Calculated properties

r²SCAN+rVV10 predicts that La3CuGeSe7 (space group P63) has a cell volume V of 612.2 Å³, a number of formula units Z of 2 and a volume per atom of 25.51 Å³.
GGA-PBE gives gamma-tungstic oxide a cell volume V (32 atoms) of 459.3 Å³ and a volume per atom of 14.35 Å³.
r²SCAN predicts that dimolybdenum nitride (Mo2N) (space group P63/mmc) has a cell volume V (6 atoms) of 72.12 Å³.
GGA-PBE predicts that zincblende boron phosphide has a cell volume V of 94.26 Å³, a number of atoms in the cell of 8 and a volume per atom of 11.78 Å³.
GGA-PBEsol predicts that HfTa2Nb2N5 (space group I4mm) has a cell volume V (Z = 2) of 214.1 Å³.
SevenNet-0+D3(BJ) (machine-learned potential) gives Mg4SnSiO8 (space group F-43m) a cell volume V of 585.6 Å³ and a number of formula units Z of 4.
revPBE predicts that wurtzite GaAs (space group P63mc) has a cell volume V of 99.19 Å³, a number of formula units Z of 2 and a volume per atom of 24.80 Å³.
DFT-LDA predicts that Ti4C3N (space group Pm-3m) has a cell volume V (Z = 1) of 76.08 Å³.